DFT results

- OsO$_{3}$ in P6/mmm: HSE06 hybrid DFT unit-cell volume (4 atoms) 40.44 Å³
- h-MgO in P63/mmc: PET-OMAD-S (machine-learned potential) unit-cell volume (4 atoms) 44.52 Å³
- Tl$_{2}$GeS$_{4}$ in P2$_{1}$/c: r²SCAN+rVV10 unit-cell volume 747.0 Å³, number of formula units Z 4
- Pb$_{16}$ThTi$_{7}$O$_{32}$ in Cm: r²SCANh unit-cell volume 2023 Å³, number of atoms in the cell 112
- Cs$_{4}$Pu$_{3}$O$_{12}$ in I4/mmm: r2SCAN meta-GGA unit-cell volume 711.0 Å³, number of atoms in the cell 38
- Zr$_{2}$CuP in Amm2: DFT (PBEsol) unit-cell volume (Z = 2) 133.1 Å³
- Cu$_{12}$Al$_{3}$Ag in C2/m: DFT (PBEsol) (remark: doubtful: it relaxed to a cell whose proportions differ from the given one's by over 8%) unit-cell volume (32 atoms) 390.8 Å³
- PbVO$_{3}$ in P2$_{1}$/m: r²SCAN+U unit-cell volume (Z = 2) 148.6 Å³, volume per atom 14.86 Å³